Computed values

Calculations on the cadmium titanium nitride CdTiN$_2$ (No. 33) (gap: HSE06, wavelength: 248, period: 100, width: 30, height: 150) with an index that was given by hand (remark: with an index that was given by hand) yield a 248 nm transmittance as a wire-grid polarizer of 41 %, a refractive index n of the film at 248 nm of 2.78 and a film extinction coefficient at 248 nm of 1.60.